δ′-strontium metasilicate, Al in an interstitial position by a hydrogen-like model (on r2SCAN's band mass) (remark: a hydrogen-like estimate) => donor transition level below the conduction band minimum 0.07 eV
MgIn₂GeN₄ [No. 121], electron carriers by HSE06+SOC => 300 K Seebeck coefficient when doped to 1e+18 carriers per cubic centimeter -268 μV/K, 300 K Seebeck coefficient when doped to 1e+19 carriers per cubic centimeter -103 μV/K, 300 K Seebeck coefficient when doped to 1e+20 carriers per cubic centimeter -27 μV/K
Sc-Co-Cu compound Sc₈CoCu₂ [No. 12] by r2SCAN => maximum magnetic moment on an individual atom 1.14 Bohr magnetons, net magnetization 0.04 T, magnitude of the spin polarization at the Fermi level 56 %, energy advantage of parallel spin alignment over the best alternative arrangement 15 meV per magnetic atom
vacancy-ordered double perovskite Cs2SnBr6 [Fm-3m], 119Sn Mössbauer spectrum by r2SCAN+rVV10 => δ(Sn) relative to CaSnO₃ or SnO₂ 1.03 mm/s, QS(Sn) 0.00 mm/s
Rb2BaHg2Se4 [C2/m] by HSE06 => computed direct gap Eg^dir 1.68 eV, computed band gap including spin-orbit coupling 1.58 eV, computed spin-orbit-corrected direct band-gap energy 1.58 eV
magnesium bismuth nitride (Mg₂BiN) [No. 166] by r2SCAN => real dielectric function ε1(633 nm) 0.67, ε″(633 nm) 1.9
Hf₂N₂Se [No. 164], temperature: 300 K by r2SCAN => median group velocity vg of the heat carriers in the most thermally resistive direction 1.5 km s⁻¹, median phonon scattering time for heat-carrying modes in the direction of poorest heat conduction 16 ps
gurimite (barium orthovanadate) by HSE06+BSE => Eb^exc of the direct-exciton ground state 1.958 eV, lowest bright exciton energy 4.099 eV, n_BSE(589 nm) 1.994